DFT results

Within SG4, CuAl2-type AgIn2 is found to have a unit-cell volume of 260.5 Å³ and a number of atoms in the cell of 12.

Within PET-OMAD-S (machine-learned potential), Nb4Ga2BC (#164) is found to have a conventional cell volume (Z = 1) of 116.2 Å³.

Within PBEsol, ZrV2B2 (#139) is found to have a conventional cell volume of 113.7 Å³, a number of atoms in the cell of 10 and a volume per atom of 11.37 Å³.

Within LDA, Li2TaNbO6 (#12) is found to have a cell volume of 456.2 Å³, a number of atoms in the cell of 40 and a volume per atom of 11.41 Å³.

PtNiCuRu (#47) was studied in vdW-DF-cx, where its conventional cell volume (4 atoms) equals 51.07 Å³ and its volume per atom equals 12.77 Å³.

Within r²SCAN, Ba3Fe2O6 (I4/mmm) is found to have a unit-cell volume (22 atoms) of 341.9 Å³ and a volume per atom of 15.54 Å³.

ZrHI3 (#46) was studied in r2SCAN+rVV10, where its unit cell volume (20 atoms) equals 840.2 Å³.

TbGaO3 (Pnma) was studied in r²SCAN, where its conventional cell volume (Z = 4) equals 220.6 Å³.

Within HSE06, ZnTe2O6 (#60) is found to have a unit cell volume of 503.6 Å³ and a number of atoms in the cell of 36.

Within r2SCANh, chalcopyrite AgInTe2 is found to have a unit-cell volume of 542.9 Å³ and a number of atoms in the cell of 16.

Within r²SCAN, Sc2ZrInN (#123) is found to have a unit cell volume (5 atoms) of 89.24 Å³.

HfZrCN (P4/mmm) was studied in AM05, where its volume of the unit cell (4 atoms) equals 48.05 Å³ and its volume per atom equals 12.01 Å³.

HfTi2V6Mn3 (#71) was studied in HSEsol, where its unit cell volume (Z = 2) equals 314.7 Å³ and its volume per atom equals 13.11 Å³.

Mg6CuGa2 (#189) was studied in MS1, where its conventional cell volume (9 atoms) equals 173.3 Å³ and its volume per atom equals 19.25 Å³.

WMo4As4P (#8) was studied in LDA, where its conventional cell volume (20 atoms) equals 309.5 Å³ and its volume per atom equals 15.48 Å³.

Within r²SCAN, Pd2SnF12 (R-3) is found to have a unit cell volume (hexagonal axes, 45 atoms) of 629.5 Å³.